compound & symmetry & case & method & result \\
\hline
TiNb$_3$C$_2$N$_2$ & R3m & point defect V$_\text{N}^{0}$ (next to 3 Nb and 3 Ti), 32-atom cell & HSE06 & average DOS within approximately ±0.4 eV of the Fermi level 0.266 states/eV per atom \\
MnB$_4$ & Immm & spins up-up-down & HSE12s & average DOS within approximately ±0.4 eV of the Fermi level 0.052 states/eV per atom; spin polarisation of the electronic states near the Fermi level 9.72 %; maximum site-projected spin moment 1.460 μB \\
Bi2SbS4 & Imma & +1% uniaxial strain along [100] & PBEsol & average DOS within approximately ±0.4 eV of the Fermi level 0.336 states/eV per atom; strain energy E$_s$ 0.107 meV per atom; σ (uniaxial, tension positive) 0.136 GPa \\
HfCoPdIn & F-43m & - & PBEsol & average DOS within approximately ±0.4 eV of the Fermi level 0.746 states/eV per atom; maximum site-projected spin moment 0.459 μB \\
HfPb$_2$ & Cmcm & - & LAK & average DOS within approximately ±0.4 eV of the Fermi level 0.405 states/eV per atom \\
Ta$_2$Mo & I4/mmm & point defect Ta$_\text{Mo}^{0}$, 27-atom cell & OFR2 & average DOS within approximately ±0.4 eV of the Fermi level 0.992 states/eV per atom \\
Ti$_5$IrGa$_2$ & I4/mmm & - & MGGAC & average DOS within approximately ±0.4 eV of the Fermi level 0.756 states/eV per atom \\
MgHfCu4 & F-43m & - & PBEsol & average DOS within approximately ±0.4 eV of the Fermi level 0.412 states/eV per atom \\
Sr6PdZn & P-31c & - & OFR2 & average DOS within approximately ±0.4 eV of the Fermi level 0.947 states/eV per atom \\
A15 Nb$_3$Pb & - & - & optPBE-vdW & average DOS within approximately ±0.4 eV of the Fermi level 1.190 states/eV per atom \\
Fe$_6$AlGa & P4/mmm & 1 + 1 superlattice & WC & average DOS within approximately ±0.4 eV of the Fermi level 1.013 states/eV per atom; spin polarisation of the electronic states near the Fermi level -22.67 %; maximum site-projected spin moment 2.361 μB \\
CrMo$_2$Os$_6$Si$_3$ & Immm & - & r2SCAN & average DOS within approximately ±0.4 eV of the Fermi level 0.786 states/eV per atom \\
LaNiGe & P4/nmm & point defect La$_\text{i}^{0}$, 24-atom cell & LDA & average DOS within approximately ±0.4 eV of the Fermi level 0.773 states/eV per atom \\
Pt4Si5Ge3 & P-43m & - & rMS-RPBEl & average DOS within approximately ±0.4 eV of the Fermi level 0.330 states/eV per atom; enthalpy of mixing ΔH$_{mix}$ from the Fm-3m end members PtSi$_2$ and PtGe$_2$ 24.35 meV per atom \\
ScHf$_3$Zr & Cm & - & r2SCAN & average DOS within approximately ±0.4 eV of the Fermi level 1.339 states/eV per atom; highest Gamma-point phonon wavenumber of the calculated cell 201.2 cm^-1; enthalpy of mixing ΔH$_{mix}$ from the I4/m end members ScZr$_4$ and ScHf$_4$ 0.290 meV per atom \\
Pb$_3$TaTi$_2$O$_9$ & P-3m1 & on the lattice of Ba3TaTi2O9 & MS-B86bl & average DOS within approximately ±0.4 eV of the Fermi level 0.272 states/eV per atom \\
La$_2$Ni$_3$RhGe$_4$ & C222 & point defect As$_\text{Ge}$ (site 1 of 3), 1 in 12 & PBEsol & average DOS within approximately ±0.4 eV of the Fermi level 0.623 states/eV per atom \\
ZrGaSe & P4/nmm & point defect Ga$_\text{Zr}^{0}$, 24-atom cell & r²SCAN+SOC & average DOS within approximately ±0.4 eV of the Fermi level 0.440 states/eV per atom \\
FeCo4Pd5PtCu & Pm & - & r²SCAN+rVV10 & average DOS within approximately ±0.4 eV of the Fermi level 0.722 states/eV per atom; spin polarisation of the electronic states near the Fermi level -62.18 %; maximum site-projected spin moment 3.369 μB \\
Pt2BiSb & P-6m2 & neutral Bi-on-Sb antisite, 32-atom cell & MS-PBEl & average DOS within approximately ±0.4 eV of the Fermi level 0.482 states/eV per atom \\
Ba$_4$SrInAl$_5$ & P-6m2 & point defect La$_\text{Ba}$ (14-fold site), 1 in 12 & optB88-vdW & average DOS within approximately ±0.4 eV of the Fermi level 0.647 states/eV per atom \\
TiRu$_2$Al & P4/mmm & point defect Al$_\text{Ti}^{0}$, 32-atom cell & r²SCAN+rVV10 & average DOS within approximately ±0.4 eV of the Fermi level 0.621 states/eV per atom \\
Mg$_2$Ge & P4/nmm & - & HSE06 & average DOS within approximately ±0.4 eV of the Fermi level 0.218 states/eV per atom \\
AuPdSn & Pmn21 & on the lattice of AuInSn & PBEsol & average DOS within approximately ±0.4 eV of the Fermi level 0.525 states/eV per atom; Drude ħω_p (rms average over x, y and z) 4.821 eV; product of resistivity and electron mean free path, averaged over directions 13.78 10⁻¹⁶ Ω m² \\